Simulation summary

Zr₆AlSiC₄ [No. 187]
functional: PET-OMat-S (machine-learned potential)
cell volume V: 187.5 Å³
number of atoms in the cell: 12

9R-barium metasilicate
functional: LDA
cell volume V (hexagonal axes): 513.0 Å³
number of atoms in the cell: 45
volume per atom: 11.40 Å³

Fe3Mo(SO4)6 [R3]
functional: r²SCAN
cell volume V (hexagonal axes): 1348 Å³
number of atoms in the cell: 102

ordered Rb₀.₅K₀.₅F [No. 123]
functional: PBEsol
cell volume V (4 atoms): 81.64 Å³
volume per atom: 20.41 Å³

Co₂Pd₅Cu [No. 139]
functional: PBEsol
cell volume V (Z = 2): 213.4 Å³

Ga4AlPN6 [R3]
functional: r²SCAN
cell volume V (hexagonal axes, Z = 3): 403.3 Å³

MgBi2O6 [P42/mnm]
functional: PBE
cell volume V (18 atoms): 239.6 Å³

TiSn₃S₆Se₂ [No. 5]
functional: PET-OMat-S (machine-learned potential)
cell volume V: 583.5 Å³
number of atoms in the cell: 24

perovskite sodium magnesium fluoride [No. 62]
functional: MACE-MPA-0 (machine-learned potential)
cell volume V: 236.0 Å³
number of formula units Z: 4

HfPd₃ [No. 221]
functional: PET-OMAD-S (machine-learned potential)
cell volume V: 61.86 Å³
number of atoms in the cell: 4

RbClO3 [R3m]
functional: rev-vdW-DF2
cell volume V (hexagonal axes, 15 atoms): 258.0 Å³
volume per atom: 17.20 Å³

Ca2La6CoRu [Fm-3m]
functional: r²SCAN
cell volume V: 1411 Å³
number of atoms in the cell: 40

Cu₂GaInO₄ [No. 164]
functional: PBEsol
cell volume V (8 atoms): 98.41 Å³
volume per atom: 12.30 Å³

SrPdAg₄ [No. 187]
functional: SCAN+rVV10
cell volume V (6 atoms): 121.9 Å³

La₂InSb₄ [No. 115]
functional: r2SCAN+rVV10
cell volume V: 214.9 Å³
number of formula units Z: 1
volume per atom: 30.70 Å³

ThPb [I41/amd]
functional: PBEsol
cell volume V (8 atoms): 235.5 Å³

Ag₂TcCl₆ [No. 148]
functional: r2SCAN+rVV10
cell volume V (hexagonal axes, Z = 3): 606.1 Å³
volume per atom: 22.45 Å³

BaCu [Pnma]
functional: SevenNet-l3i5 (machine-learned potential)
cell volume V: 258.3 Å³
number of atoms in the cell: 8

Ti4Ni5Ga [P4/mmm]
functional: r²SCAN
cell volume V: 131.0 Å³
number of formula units Z: 1

wurtzite-stannite Cu2CdGeS4 [Pmn21]
functional: r2SCAN0
cell volume V (16 atoms): 317.4 Å³
volume per atom: 19.84 Å³

Ca3Pt2Au [Cmmm]
functional: MACE-MPA-0 (machine-learned potential)
cell volume V: 264.8 Å³
number of formula units Z: 2

MgCdZn₂S₄ [No. 38]
functional: PET-OMAD-S (machine-learned potential)
cell volume V: 359.0 Å³
number of formula units Z: 2
volume per atom: 22.44 Å³

WTa₃N₂ [No. 44]
functional: r²SCAN
cell volume V: 154.6 Å³
number of formula units Z: 2

C₁₀H₁₂CuN₈S₂ [No. 14]
functional: r2SCAN+rVV10
cell volume V (66 atoms): 697.0 Å³

Cu6AlSn [Pmm2]
functional: PBE
cell volume V: 108.5 Å³
number of formula units Z: 1
volume per atom: 13.56 Å³

MgAg₂Sn [No. 123]
functional: r²SCAN
cell volume V (Z = 1): 78.84 Å³

SrV₄O₁₀ [No. 2]
functional: HSE06
cell volume V: 385.5 Å³
number of atoms in the cell: 30

nickel chloride (NiCl₂) [No. 164]
functional: LDA
cell volume V: 53.94 Å³
number of formula units Z: 1

HfInSe₂ [No. 160]
functional: SevenNet-l3i5 (machine-learned potential)
cell volume V (hexagonal axes, 12 atoms): 302.5 Å³

Hg₆SSe₅ [No. 8]
functional: r²SCAN
cell volume V: 697.9 Å³
number of atoms in the cell: 24
volume per atom: 29.08 Å³

rutile GeO2 [P42/mnm]
functional: r²SCAN
cell volume V (6 atoms): 56.47 Å³
volume per atom: 9.412 Å³

TiOsFeAl [No. 216]
functional: PBEsol
cell volume V (Z = 4): 209.5 Å³